{"formula": "IrAgCu6", "sg": "P4/mmm, #123", "xc": "r2SCAN+SOC", "volume of the conventional unit cell [Å³]": 100.7, "number of atoms in the cell": 8}
{"formula": "Pt3Bi2S2", "sg": "I213", "xc": "r2SCAN", "unit-cell volume (Z = 4) [Å³]": 613.2}